First-principles data

Within r2SCAN+rVV10 with HSE06 band edges, the LiI(100)/Ba₅Ta₄O₁₅(0001) heterojunction is found to have a barrier height for holes going from LiI to Ba₅Ta₄O₁₅ of 1.11 eV and a barrier height for electrons going from Ba₅Ta₄O₁₅ to LiI of 1.72 eV.